compound & space group & method & bulk elastic modulus [GPa] \\
\hline
orthorhombic Ca₂Mg₃Cu₂ intermetallic & Cmmm & r2SCAN & 38 \\
LiZnGe & P-6m2 & r2SCAN & 59 \\
tetragonal iridium rhenium oxide (Ir₂ReO₆) & P4₂/mnm & PBEsol & 293 \\
rhombohedral MgGaPSe & R3m & r2SCAN+rVV10 & 66 \\